First-principles data

| crystal | space group | method | remark | result |
|---|---|---|---|---|
| Nb2ZrHfGe2 | I4mm | HISS | - | unit cell volume (12 atoms) 218.8 Å³; volume per atom 18.24 Å³ |
| TaIrGe | P-43m | r²SCAN | - | conventional cell volume (Z = 4) 224.9 Å³ |
| In4Co2Fe | I4/mmm | r²SCAN | doubtful | unit-cell volume (14 atoms) 246.6 Å³; volume per atom 17.62 Å³ |
| USr2Te3 | C2/m | GGA-PBE | - | volume of the conventional unit cell (24 atoms) 840.2 Å³; volume per atom 35.01 Å³ |
| cerium disilicide | I41/amd | GGA-PBEsol | - | unit cell volume (12 atoms) 230.3 Å³; volume per atom 19.19 Å³ |
| GePb2 | I-4m2 | PET-OMat-S (machine-learned potential) | - | cell volume V 439.7 Å³; number of atoms in the cell 12 |
| Ga3Co2Ti3 | P-62m | HSEsol | - | volume of the unit cell 109.4 Å³; number of formula units Z 1; volume per atom 13.68 Å³ |
| MnTeS4 | P2/m | r2SCAN+rVV10 | - | cell volume V (6 atoms) 127.3 Å³ |